First-principles data

According to r²SCAN, IrAgAsO6 (P-31c) has a ⟨q_Bader⟩(Ag) of 1.02 e, a ⟨q_Bader⟩(Ir) of 2.14 e, a ⟨q_Bader⟩(As) of 2.77 e and a ⟨q_Bader⟩(O) of -0.99 e. At the r2SCAN+U level, Ti4Sr4O11 (Pmm2) shows a ⟨q_Bader⟩(Sr) of 1.60 e, a ⟨q_Bader⟩(Ti) of 2.15 e and a ⟨q_Bader⟩(O) of -1.36 e. According to r²SCAN, SnCuPt4 (C2/m) has a ⟨q_Bader⟩(Pt) of -0.39 e, a ⟨q_Bader⟩(Cu) of 0.39 e and a ⟨q_Bader⟩(Sn) of 1.18 e. According to r²SCAN, Pd5Ni2Mo (Pbam) has a ⟨q_Bader⟩(Mo) of 1.02 e, a ⟨q_Bader⟩(Ni) of 0.11 e and a ⟨q_Bader⟩(Pd) of -0.25 e. At the r²SCAN level, Mg7H4As6O24 (P-1) shows a ⟨q_Bader⟩(Mg) of 1.78 e, a ⟨q_Bader⟩(H) of 0.65 e, a ⟨q_Bader⟩(As) of 2.87 e and a ⟨q_Bader⟩(O) of -1.35 e. According to r2SCAN+rVV10, Eu2SnBr6 (R-3m) has a ⟨q_Bader⟩(Eu) of 1.53 e, a ⟨q_Bader⟩(Sn) of 1.19 e and a ⟨q_Bader⟩(Br) of -0.71 e. At the r²SCAN level, V6GeAs (Pm-3) shows a ⟨q_Bader⟩(V) of 0.48 e, a ⟨q_Bader⟩(Ge) of -1.39 e and a ⟨q_Bader⟩(As) of -1.49 e. At the r²SCAN level, Li4Y5Tl4 (I4/m) shows a ⟨q_Bader⟩(Li) of 0.84 e, a ⟨q_Bader⟩(Y) of 1.41 e and a ⟨q_Bader⟩(Tl) of -2.60 e.